DFT results

Formula, Symmetry, Theory, Result
YCuAl5, P4/mmm, mBEEF, volume of the conventional unit cell 122.9 Å³; number of formula units Z 1; volume per atom 17.55 Å³
TaNbN2, P4/mmm, MACE-MPA-0 (machine-learned potential), volume of the conventional unit cell (4 atoms) 44.17 Å³
SbAsP2, R3m, r2SCAN+rVV10, volume of the conventional unit cell (hexagonal axes) 269.4 Å³; number of atoms in the cell 12
NaMnCrO4, P4122, r2SCAN+U, volume of the conventional unit cell (28 atoms) 304.9 Å³
Rb2NaGdCl6, P21/c, r2SCAN+rVV10, volume of the conventional unit cell (20 atoms) 585.2 Å³; volume per atom 29.26 Å³
InTaSe2, P-6m2, r2SCAN+rVV10, volume of the conventional unit cell (4 atoms) 89.76 Å³
B2 RhAl, Pm-3m, DFT (r2SCAN), volume of the conventional unit cell 26.38 Å³; number of formula units Z 1
HfNbB2, Pmn21, DFT (PBEsol), volume of the conventional unit cell (Z = 2) 95.41 Å³; volume per atom 11.93 Å³
ReCr8, I4/mmm, DFT (r2SCAN), volume of the conventional unit cell 210.0 Å³; number of atoms in the cell 18
Cd6S5Te, C2, DFT (PBEsol), volume of the conventional unit cell (Z = 2) 625.8 Å³
dicesium zinc tetrachloride, P21/m, r2SCAN+rVV10, volume of the conventional unit cell (14 atoms) 451.2 Å³
Sr2PdPtAl4, Amm2, DFT (r2SCAN), volume of the conventional unit cell 358.9 Å³; number of atoms in the cell 16
Ag2HgSiS2Te2, Fmm2, hybrid DFT (HSE06), volume of the conventional unit cell 880.4 Å³; number of atoms in the cell 32
RbTaSBr4, C2, vdW-DF3-opt2, volume of the conventional unit cell (Z = 2) 423.4 Å³; volume per atom 30.25 Å³
Zn4SSe3, Pmm2, rev-vdW-DF2, volume of the conventional unit cell 165.7 Å³; number of formula units Z 1; volume per atom 20.71 Å³
C40 TaSi2, P6422, B3LYP, volume of the conventional unit cell (9 atoms) 134.1 Å³; volume per atom 14.90 Å³